Computed values

formula & space group & case & theory & result \\
\hline
Cs2LiCdSb2 & Ibam & 121Sb Mössbauer spectrum & r2SCAN+rVV10 & isomer shift against InSb (Sb) 0.23 mm/s; quadrupole coupling (Sb) 3.52 mm/s; field gradient Vzz (Sb) -8.03 ×10²¹ V/m²; field gradient's asymmetry (Sb) 0.51 \\
Tl₃SmSb₂Se₆ & C2/m & 121Sb Mössbauer spectrum & r2SCAN+rVV10 & isomer shift against InSb (Sb) -7.83 mm/s; quadrupole coupling (Sb) 0.86 mm/s; field gradient Vzz (Sb) -1.96 ×10²¹ V/m²; field gradient's asymmetry (Sb) 0.20 \\
Ba₂Pt₄Ge₃Sb & P4̄m2 & 121Sb Mössbauer spectrum & DFT-r2SCAN & isomer shift against InSb (Sb) 0.54 mm/s; quadrupole coupling (Sb) 7.56 mm/s; field gradient Vzz (Sb) -17.2 ×10²¹ V/m²; field gradient's asymmetry (Sb) 0.00 \\
TiGeSb & P4/nmm & 121Sb Mössbauer spectrum & DFT-r2SCAN & isomer shift against InSb (Sb) -0.05 mm/s; quadrupole coupling (Sb) -3.25 mm/s; field gradient Vzz (Sb) 7.41 ×10²¹ V/m²; field gradient's asymmetry (Sb) 0.00 \\
Li₃SbSe₄ & I4̄2m & 121Sb Mössbauer spectrum & r2SCAN+rVV10 & isomer shift against InSb (Sb) 1.48 mm/s; quadrupole coupling (Sb) -0.19 mm/s; field gradient Vzz (Sb) 0.44 ×10²¹ V/m²; field gradient's asymmetry (Sb) 0.00 \\
CaCu₃Cr₂Sb₂O₁₂ & Pn3̄ & 121Sb Mössbauer spectrum & DFT-r2SCAN & isomer shift against InSb (Sb) 8.16 mm/s; quadrupole coupling (Sb) 0.69 mm/s; field gradient Vzz (Sb) -1.58 ×10²¹ V/m²; field gradient's asymmetry (Sb) 0.00 \\
KBaSbO₄ & I4mm & 121Sb Mössbauer spectrum & DFT-r2SCAN & isomer shift against InSb (Sb) 7.47 mm/s; quadrupole coupling (Sb) 10.17 mm/s; field gradient Vzz (Sb) -23.2 ×10²¹ V/m²; field gradient's asymmetry (Sb) 0.00 \\
SbCl2F5 & P-1 & 121Sb Mössbauer spectrum & r2SCAN+rVV10 & isomer shift against InSb (Sb) 8.97 mm/s; quadrupole coupling (Sb) -15.69 mm/s; field gradient Vzz (Sb) 35.8 ×10²¹ V/m²; field gradient's asymmetry (Sb) 0.07 \\
La₄SbTeSe₂ & Imma & 121Sb Mössbauer spectrum & r2SCAN+rVV10 & isomer shift against InSb (Sb) 1.23 mm/s; quadrupole coupling (Sb) 0.46 mm/s \\
AgSbOSe & P4/nmm & 121Sb Mössbauer spectrum & DFT-r2SCAN & isomer shift against InSb (Sb) -8.55 mm/s; quadrupole coupling (Sb) 2.65 mm/s; field gradient Vzz (Sb) -6.04 ×10²¹ V/m²; field gradient's asymmetry (Sb) 0.00 \\